Computed values

When Sr2HgBiP (No. 11) is calculated with r2SCAN+rVV10, the theoretical bandgap energy is 0.00 eV.
We ran HSE on Pd5PbP (No. 123) and found that its theoretical bandgap energy is 0.00 eV.
We ran HSE on cobalt arsenide sulfide (No. 31) and found that its theoretical bandgap energy is 0.80 eV. In the lab, CoAsS (cobaltite, Pca21) shows a band gap of 0.75 eV (298 K).
When B5C6N5 (No. 187) is calculated with HSE06 with spin-orbit coupling, the theoretical bandgap energy is 0.00 eV.
We ran HSE on CaC2-III (C2/m) and found that its theoretical bandgap energy is 3.54 eV.
We ran BLYP on SrMgLa2 (Fm-3m) and found that its theoretical bandgap energy is 0.00 eV.
When Ti3Co2 (No. 123) is calculated with r2SCAN+rVV10, the theoretical bandgap energy is 0.00 eV.
When Cu5Sn2 (No. 123) (on the lattice of Pt5Sn2) is calculated with HSE, the theoretical bandgap energy is 0.00 eV.